DFT results

Formula	Space group	Method	Result
BaMgAg2Zn	Imm2	PET-MAD-S 1.6 (machine-learned potential)	unit-cell volume (Z = 2) 246.0 Å³
Ga7P4As2Sb	Cm	PBE+D3(BJ)	unit-cell volume 627.3 Å³; number of atoms in the cell 28
NaLiSe	P4/nmm	DFT (r2SCAN)	unit-cell volume 119.2 Å³; number of atoms in the cell 6; volume per atom 19.86 Å³
Mn3CoB4	Pm	PET-OMat-S (machine-learned potential)	unit-cell volume 65.66 Å³; number of formula units Z 1
TaW3CN3	Pmm2	r²SCAN+SOC	unit-cell volume 82.93 Å³; number of formula units Z 1
TiSn2NbSe8	P3m1	rVV10	unit-cell volume 299.6 Å³; number of atoms in the cell 12
TiZrV2N4	P3m1	DFT (PBEsol)	unit-cell volume 89.86 Å³; number of formula units Z 1
La2FeAlO6	R-3	r²SCAN+U	unit-cell volume (hexagonal axes) 347.1 Å³; number of atoms in the cell 30